Computed values

intermetallic VCr in No. 221 | PET-OMAD-S (machine-learned potential) | directionally averaged linear coefficient of thermal expansion (CTE) at 300 K: 8.919 ppm/K | mean Gruneisen parameter ⟨γ⟩ (300 K): 1.786 | heat capacity at 300 K under constant pressure: 45.56 J/(mol K) | entropy S at T = 298.15 K: 50.20 J/(mol K)
SrNbNiAs2 in I-4m2 | PBEsol+DMFT | Sommerfeld coefficient: 11.940 mJ/(mol K²)
B2 IrGa | r2SCAN meta-GGA (remark: doubtful: the result may have an error that comes from the set-up or the analysis) | heat capacity at 300 K under constant pressure: 48.56 J/(mol K) | entropy S at T = 298.15 K: 69.98 J/(mol K)
GdVO3 in Pnma | r²SCAN+U | S_vib(50 K): 6.0 J/(mol K) | S_vib(100 K): 23.0 J/(mol K) | S_vib(200 K): 62.0 J/(mol K) | S_vib(298 K): 97.0 J/(mol K) | S_vib(600 K): 173.0 J/(mol K) | S_vib(1000 K): 234.0 J/(mol K) [measured: standard entropy = 108.2 J/(mol K) (298 K)]
B2CS in I-42d | r2SCAN meta-GGA | frequency of the lowest Γ-point optical mode (negative values denote imaginary frequencies): 403.5 cm^-1 | directionally averaged linear coefficient of thermal expansion (CTE) at 300 K: 3.355 ppm/K | basal-plane linear expansion coefficient α⊥ at 300 K: 3.792 ppm/K | αc at 300 K: 2.481 ppm/K | mean Gruneisen parameter ⟨γ⟩ (300 K): 0.939 | heat capacity at 300 K under constant pressure: 50.20 J/(mol K)
CoCu2 in P-3m1, -1.5% biaxial strain in the (0001) plane | PBEsol+DMFT | Sommerfeld coefficient: 23.328 mJ/(mol K²)
intermetallic Zr6Pt7Al16 in No. 225 | r2SCAN meta-GGA | CV at 50 K: 148 J/(mol K) | CV at 100 K: 362 J/(mol K) | CV at 200 K: 574 J/(mol K) | CV at 298 K: 647 J/(mol K) | CV at 600 K: 702 J/(mol K) | CV at 1000 K: 716 J/(mol K)
intermetallic HfPt3Al in No. 12 | r2SCAN meta-GGA | energy above the convex hull: 108 meV atom⁻¹ | cohesive energy per atom: 6.47 eV atom⁻¹ | density of states at the Fermi level: 0.30 per eV per atom | bare Sommerfeld coefficient: 3.60 mJ/(mol K²) | crystallographic density Dx: 16.05 g/cm3 | formation energy E_f calculated with spin–orbit coupling (SOC): -1.037 eV atom⁻¹
bulk Pd2In | r2SCAN meta-GGA | volume change on formation from the elements: -11.7 % | heat of formation (ΔH_form): -166.8 kJ/mol | reaction energy for formation from competing phases: -3.9 kJ/mol | modulus of elasticity: 104 GPa | bulk elastic modulus: 146 GPa | shear modulus G: 38 GPa
intermetallic Hf4Mn2Fe3Co3 in No. 12 | PBEsol+DMFT | Sommerfeld coefficient: 75.65 mJ/(mol K²)
Ta2Nb3V in R-3m | PBEsol+DMFT | Sommerfeld coefficient: 15.234 mJ/(mol K²)
intermetallic Sc2Mg in No. 139 | r2SCAN meta-GGA | energy above the convex hull: 0.0 meV atom⁻¹ | cohesive energy per atom: 3.29 eV atom⁻¹ | density of states at the Fermi level: 0.53 per eV per atom | bare Sommerfeld coefficient: 3.78 mJ/(mol K²) | crystallographic density Dx: 2.62 g/cm3
HfYB4 in Pmmm | r2SCAN meta-GGA | frequency of the lowest Γ-point optical mode (negative values denote imaginary frequencies): 177.7 cm^-1 | directionally averaged linear coefficient of thermal expansion (CTE) at 300 K: 5.663 ppm/K | mean Gruneisen parameter ⟨γ⟩ (300 K): 1.360 | heat capacity at 300 K under constant pressure: 102.96 J/(mol K) | entropy S at T = 298.15 K: 87.48 J/(mol K)
Zr2TaZn in Pmmm | r2SCAN meta-GGA | energy above the convex hull: 81 meV atom⁻¹ | cohesive energy per atom: 5.28 eV atom⁻¹ | density of states at the Fermi level: 0.85 per eV per atom | bare Sommerfeld coefficient: 8.04 mJ/(mol K²) | crystallographic density Dx: 9.14 g/cm3 | formation energy E_f calculated with spin–orbit coupling (SOC): -0.083 eV atom⁻¹
intermetallic Pt2Ni in No. 141, (001) facet, 17.1 Å thick film | PBEsol+DMFT | Sommerfeld coefficient: 27.021 mJ/(mol K²)
CdSiN2 in I-42d | r2SCAN meta-GGA | frequency of the lowest Γ-point optical mode (negative values denote imaginary frequencies): 127.1 cm^-1 | directionally averaged linear coefficient of thermal expansion (CTE) at 300 K: 3.840 ppm/K | mean Gruneisen parameter ⟨γ⟩ (300 K): 0.956 | heat capacity at 300 K under constant pressure: 66.16 J/(mol K) | entropy S at T = 298.15 K: 65.88 J/(mol K)
Pb2ZrTiO6 in I4mm | harmonic phonons in HSE06 (as a correction to r²SCAN's) | S_vib (298 K, HSE06): 267 J/(mol K) | lattice heat capacity at 298 K from HSE06 harmonic phonons: 204 J/(mol K) | HSE06 ratio of the top to the bottom of the first phonon gap (1 if gapless): 1.04 | highest zone-centre mode wavenumber from HSE06 neglecting LO/TO splitting: 824 cm^-1 | HSE06 most negative phonon frequency (0 if no imaginary modes): 0 cm^-1 | lowest zone-center optical phonon frequency (HSE06, imaginary shown as negative): 18 cm^-1
intermetallic Ti2MoPt in No. 225 | r2SCAN meta-GGA | energy above the convex hull: 0.0 meV atom⁻¹ | cohesive energy per atom: 5.87 eV atom⁻¹ | density of states at the Fermi level: 0.35 per eV per atom | bare Sommerfeld coefficient: 3.32 mJ/(mol K²) | crystallographic density Dx: 10.48 g/cm3 | formation energy E_f calculated with spin–orbit coupling (SOC): -0.704 eV atom⁻¹
scandium cobalt arsenide (Sc2CoAs) in No. 38 | r2SCAN meta-GGA | energy above the convex hull: 89 meV atom⁻¹ | cohesive energy per atom: 4.77 eV atom⁻¹ | density of states at the Fermi level: 0.28 per eV per atom | bare Sommerfeld coefficient: 2.64 mJ/(mol K²) | crystallographic density Dx: 5.25 g/cm3
BaPd2As in I41/amd | r²SCAN+rVV10 | energy above the convex hull: 134 meV atom⁻¹ | cohesive energy per atom: 4.29 eV atom⁻¹ | density of states at the Fermi level: 0.29 per eV per atom | bare Sommerfeld coefficient: 2.72 mJ/(mol K²) | crystallographic density Dx: 6.54 g/cm3
LiUO2(AsO4)·4H2O in No. 85 | r²SCAN+rVV10 | S_vib(50 K): 34 J/(mol K) | S_vib(100 K): 99 J/(mol K) | S_vib(200 K): 227 J/(mol K) | S_vib(298 K): 334 J/(mol K) | S_vib(600 K): 580 J/(mol K) | S_vib(1000 K): 792 J/(mol K)
VSn2TaTe7Se in No. 6, 8 GPa | PBEsol+DMFT | Sommerfeld coefficient: 13.78 mJ/(mol K²)
silver palladium iridium oxide (AgPdIrO4) in No. 74 | r2SCAN meta-GGA | energy above the convex hull: 121 meV atom⁻¹ | cohesive energy per atom: 4.17 eV atom⁻¹ | density of states at the Fermi level: 0.39 per eV per atom | bare Sommerfeld coefficient: 6.37 mJ/(mol K²) | crystallographic density Dx: 8.57 g/cm3 | formation energy E_f calculated with spin–orbit coupling (SOC): -0.560 eV atom⁻¹
scandium niobium tin carbide (ScNb3Sn2C2) in No. 156 | r2SCAN meta-GGA | energy above the convex hull: 15 meV atom⁻¹ | cohesive energy per atom: 6.22 eV atom⁻¹ | density of states at the Fermi level: 0.40 per eV per atom | bare Sommerfeld coefficient: 7.60 mJ/(mol K²) | crystallographic density Dx: 7.47 g/cm3 | formation energy E_f calculated with spin–orbit coupling (SOC): -0.583 eV atom⁻¹
Co3Ni3GeSi5 in Pmm2 | PBEsol+DMFT | Sommerfeld coefficient: 31.07 mJ/(mol K²)
BaZr4(PO4)6 in R-3 | r2SCAN meta-GGA | S_vib(50 K): 60 J/(mol K) | S_vib(100 K): 178 J/(mol K) | S_vib(200 K): 420 J/(mol K) | S_vib(298 K): 623 J/(mol K) | S_vib(600 K): 1092 J/(mol K) | S_vib(1000 K): 1498 J/(mol K)
intermetallic Ti4Ta4Mo3 in No. 12 | r2SCAN meta-GGA | energy above the convex hull: 56 meV atom⁻¹ | cohesive energy per atom: 6.19 eV atom⁻¹ | density of states at the Fermi level: 0.97 per eV per atom | bare Sommerfeld coefficient: 25.3 mJ/(mol K²) | crystallographic density Dx: 10.75 g/cm3 | formation energy E_f calculated with spin–orbit coupling (SOC): -0.064 eV atom⁻¹
zinc iron vanadium oxide (Zn2Fe3VO8) in No. 12 | r²SCAN+U | CV at 50 K: 29 J/(mol K) | CV at 100 K: 98 J/(mol K) | CV at 200 K: 211 J/(mol K) | CV at 298 K: 270 J/(mol K) | CV at 600 K: 326 J/(mol K) | CV at 1000 K: 340 J/(mol K)
Ag2CdGeS4 in Pmn21 | r²SCAN, harmonic | first phonon band gap edge ratio from r2SCAN (upper/lower, 1 when there is no gap): 1.19 | zero-point vibrational energy (ZPVE) from the r2SCAN meta-GGA: 33.5 meV atom⁻¹ | vibrational contribution to the entropy at 298 K using the r²SCAN functional: 295.2 J/(mol K)
Li13Ni6Ge5O21F3 in No. 8 | harmonic phonons (r²SCAN, with PBEsol+U's Born charges) | molar heat capacity at constant volume at 298 K (harmonic, r²SCAN): 907 J/(mol K) | r2SCAN maximum zone-center phonon frequency without the nonanalytic correction: 720 cm^-1 | r2SCAN-calculated lowest optical vibrational frequency at Γ (minus sign for imaginary modes): 52 cm^-1 | zero-point vibrational energy (ZPVE) from the r2SCAN meta-GGA: 69.5 meV atom⁻¹ | maximum phonon wavenumber at the r2SCAN level: 727 cm^-1 | ω_min at cell-doubling q-points (r2SCAN, negative if imaginary): 27 cm^-1
intermetallic NiCu2In in No. 123 | DFT (PBEsol) | frequency of the lowest Γ-point optical mode (negative values denote imaginary frequencies): 123.6 cm^-1 | directionally averaged linear coefficient of thermal expansion (CTE) at 300 K: 15.65 ppm/K | mean Gruneisen parameter ⟨γ⟩ (300 K): 2.282 | heat capacity at 300 K under constant pressure: 99.64 J/(mol K) | entropy S at T = 298.15 K: 142.68 J/(mol K)
intermetallic Ca5Ga2Bi in No. 140 | r2SCAN meta-GGA | energy above the convex hull: 0.0 meV atom⁻¹ | cohesive energy per atom: 2.94 eV atom⁻¹ | density of states at the Fermi level: 0.44 per eV per atom | bare Sommerfeld coefficient: 8.32 mJ/(mol K²) | crystallographic density Dx: 3.79 g/cm3 | formation energy E_f calculated with spin–orbit coupling (SOC): -0.634 eV atom⁻¹